PBE+U gives RbCoSnF7 (Cmcm) a conventional cell volume (Z = 4) of 594.4 Å³. r2SCAN meta-GGA predicts that Sc2IrSi (Amm2) has a unit cell volume (8 atoms) of 148.2 Å³. HSE06+D3 gives AgHg2InTe4 (I-42m) a volume of the conventional unit cell of 526.1 Å³ and a number of formula units Z of 2. WC predicts that Cd3Hg3SSe5 (P3m1) has a volume of the unit cell of 331.1 Å³, a number of formula units Z of 1 and a volume per atom of 27.59 Å³. r²SCAN+D3(BJ) predicts that WMo3S4Se4 (P3m1) has a volume of the unit cell of 229.6 Å³ and a number of formula units Z of 1. DFT (PBEsol) gives Cd2MnS3 (P6_3mc) (remark: not the ground state) a conventional cell volume (Z = 2) of 281.4 Å³. r2SCAN meta-GGA gives Sc2TiB4N (R3m) a volume of the conventional unit cell (hexagonal axes) of 235.0 Å³ and a number of atoms in the cell of 24. MACE-MPA-0 (machine-learned potential) gives CuPt-type PdAg a unit cell volume (hexagonal axes) of 98.99 Å³ and a number of formula units Z of 3. MACE-MPA-0 (machine-learned potential) predicts that Mg2PdH4 (I4/mmm) has a unit cell volume of 127.4 Å³, a number of formula units Z of 2 and a volume per atom of 9.102 Å³. DFT (PBE) predicts that Er2AlSi2 (Immm) has a conventional cell volume (10 atoms) of 198.8 Å³. PET-OMat-S (machine-learned potential) gives wolframite-type InNbO4 a unit cell volume of 151.6 Å³, a number of formula units Z of 2 and a volume per atom of 12.64 Å³. r2SCAN meta-GGA predicts that V2NiB2H (P4/mbm) has a cell volume (12 atoms) of 96.00 Å³. HSE06 hybrid DFT predicts that GeSi2 (I4_1/amd) has a cell volume (12 atoms) of 251.3 Å³. optPBE-vdW gives C14H4I6N4 (P-1) a unit cell volume (Z = 1) of 537.8 Å³. RPBE gives CsAu3Se2 (P-3m1) a unit cell volume of 232.5 Å³ and a number of formula units Z of 1. DFT (PBEsol) gives Au2InBi2 (P2_1/m) a conventional cell volume (Z = 2) of 256.6 Å³ and a volume per atom of 25.66 Å³. PET-MAD-S 1.6 (machine-learned potential) predicts that rock-salt GaP (Fm-3m) has a volume of the conventional unit cell of 133.5 Å³ and a number of atoms in the cell of 8. r2SCAN meta-GGA predicts that TaMnPd6 (P4/mmm) has a cell volume (Z = 1) of 120.5 Å³. PET-OMAD-S (machine-learned potential) gives TlGa4AlSb6 (P3m1) a cell volume (12 atoms) of 358.6 Å³. PW91 gives TaW (R-3m) a volume of the unit cell (hexagonal axes, 6 atoms) of 105.4 Å³. B3LYP gives EuPO4 (P2_1/c) a unit cell volume (24 atoms) of 292.3 Å³. r²SCAN+SOC gives V4Ge3Sn (R3m) a cell volume V (hexagonal axes) of 434.6 Å³ and a number of formula units Z of 3. PET-OMat-S (machine-learned potential) predicts that Ag2As2S3Te2Se (Cm) has a cell volume V of 523.8 Å³ and a number of atoms in the cell of 20. DFT-LDA predicts that CsHfF3 (Pm-3m) has a cell volume V (Z = 1) of 80.32 Å³.